First-principles data

We ran r2SCAN+rVV10 shifted to the HSE06 gap on CsAgCl<sub>4</sub> (space group C2/c) and found that its computed absorption threshold measured from the band-gap energy is 0.10 eV, its optical absorption edge at 10 μm⁻¹ (direct transitions only) is 2.40 eV, its direct contribution to the absorption coefficient at 589 nm is 0.00 per μm and its ideal solar cell efficiency η (thickness L = 0.5 μm, direct absorption) is 17.1 %.
We ran r2SCAN+rVV10 on a PbS (100) (Fm-3m)/ScN (100) (Fm-3m) junction and found that its work of interfacial separation is 0.614 J/m², its minimum interfacial distance is 2.69 Å and its potential step due to the interface dipole is 0.204 eV.
When HfNbW2N4 (hafnium niobium tungsten nitride) (space group P3m1) is calculated with r2SCAN+rVV10, the mean atomic volume is 10.5 Å^3/atom.
When CsRb<sub>2</sub>MnO<sub>4</sub> (space group I-4) is calculated with HSE, the largest on-site spin moment is 1.659 μ_B.
We ran r2SCAN+U on HgNi4O5 (space group P63/mmc) and found that its K<sub>0</sub> is 179 GPa.
When PbSnO<sub>3</sub> (space group C2/m) is calculated with GGA-PBEsol, the lowest zone-center optical phonon frequency (negative if imaginary) is 39.27 cm^-1.
When Rh<sub>3</sub>PdGe<sub>2</sub> (space group Pmc2<sub>1</sub>) is calculated with r²SCAN, the DOS at E<sub>F</sub> is 0.61 per eV per atom.
When Pd<sub>5</sub>ZnSi (space group P4/mmm) is calculated with r²SCAN (remark: metallic, and in good metals electrons carry most of the heat), the ratio of bulk modulus to shear modulus is 3.17, the speed of sound (longitudinal) is 4.93 km/s, the shear-wave speed c<sub>s</sub> is 2.32 km/s, the Debye sound velocity v<sub>D</sub> is 2.62 km/s, the Debye temperature is 317 K and the lower limit of lattice thermal conductivity is 0.88 W m⁻¹ K⁻¹.
We ran r²SCAN on C on Si's site next to a vacancy of Ge in zinc-blende SiGe (space group F-43m) (an ordered alloy) (remark: C_Si–v_Ge(0) can rearrange into a lower defect) and found that its minimum computed energy of the pair at 4.6 Å relative to the pair at its shortest separation (total charge 0) is 0.22 eV.
When Au<sub>2</sub>Se (space group Pn-3m) is calculated with r2SCAN+rVV10, the shear modulus of elasticity is 0.9 GPa, the Young's modulus of elasticity is 2.8 GPa, the Poisson's ratio ν is 0.49, the density ρ is 9.43 g cm⁻³, the bulk modulus of elasticity is 68.6 GPa and the universal elastic anisotropy (A<sub>U</sub>) is 0.08.
We ran r²SCAN on TiSi3C4 (space group R3m) (at 8 GPa) and found that its mean atomic volume is 10.6 Å^3/atom.
We ran r²SCAN on BaSrGa<sub>2</sub>Al<sub>2</sub> (space group P4mm) and found that its a-axis length is 4.442 Å and its lattice parameter c is 8.057 Å.